{"formula": "triclinic Mg2B2O5", "case": "at 300 kelvin", "xc": "r2SCAN", "frequency below which phonons contribute 50% of κ_L [1/cm]": 105, "frequency below which phonons contribute 90% of κ_L [1/cm]": 256}